Simulation summary

We ran MS0 on Nb4CN3 [Cmmm] and found that its average DOS within approximately ±0.2 eV of the Fermi level is 0.359 states/eV per atom.
We ran PBEsol+SOC on Ca2Ag2Al [Immm] and found that its average DOS within approximately ±0.2 eV of the Fermi level is 0.469 states/eV per atom.
We ran hybrid DFT (HSE06) on the (100) Sr4Sb2N surface [I4/mmm] (7.5 Å thick layer) and found that its average DOS within approximately ±0.2 eV of the Fermi level is 0.575 states/eV per atom.
We ran HSEsol on ordered Sc3Mg0.5Zn0.5O [Fm-3m] ((110) biaxial strain, ε = -0.8%) and found that its average DOS within approximately ±0.2 eV of the Fermi level is 0.388 states/eV per atom, its E(ε) − E(0) is 1.632 meV atom⁻¹ and its mean in-plane stress σ∥ (positive = tensile) is -2.005 GPa.
We ran DFT (PBEsol) on the (10-10) BaAg2Al surface [P63/mmc] (7.9 Å thick layer) (remark: doubtful) and found that its average DOS within approximately ±0.2 eV of the Fermi level is 0.704 states/eV per atom.
When PbGe9 [I-4m2] is calculated with vdW-DF-cx, the average DOS within approximately ±0.2 eV of the Fermi level is 0.105 states/eV per atom.
We ran optB88-vdW on NiAg5In4 [C2/m] and found that its average DOS within approximately ±0.2 eV of the Fermi level is 0.438 states/eV per atom.
When PoSe3 [Im-3m] is calculated with r²SCAN+SOC, the average DOS within approximately ±0.2 eV of the Fermi level is 0.516 states/eV per atom and the mean carrier speed at the Fermi energy is 11.48 10⁵ m/s.